Calculated properties

BaCuGa (P4/nmm) / DFT-PBEsol / product of resistivity and electron mean free path along the c direction: 63.49 10⁻¹⁶ Ω m²
Y3AuAg2 (P-3m1) / DFT (r2SCAN) / product of resistivity and electron mean free path along the c direction: 13.87 10⁻¹⁶ Ω m²
ScGeSb (P4/nmm) / DFT-PBEsol / product of resistivity and electron mean free path along the c direction: 21.51 10⁻¹⁶ Ω m² / Poisson's ratio (Voigt–Reuss–Hill average): 0.219 / polycrystalline longitudinal elastic wave velocity v_l: 5.016 km s⁻¹ / isotropic aggregate V_S: 3.010 km s⁻¹ / Debye temperature (elastic): 360.5 K
HfNi2P2 (P-3m1), on the lattice of TaNi2P2 / DFT-PBEsol / product of resistivity and electron mean free path along the c direction: 7.258 10⁻¹⁶ Ω m²